DFT results

r2SCAN + spin-orbit coupling predicts that Na2TlSbBr6 (R3, no. 146) has a VB spin splitting of 9 meV, a linear-in-k valence-band spin-splitting parameter of 0.22 eV Å, a conduction-band spin splitting of 130 meV and a conduction-band spin-splitting coefficient α of 0.66 eV Å.
r2SCAN + spin-orbit coupling predicts that TlBrF (Pm, no. 6) has a VB spin splitting of 0.00 meV, a linear-in-k valence-band spin-splitting parameter of 0.10 eV Å, a conduction-band spin splitting of 9 meV and a conduction-band spin-splitting coefficient α of 0.22 eV Å.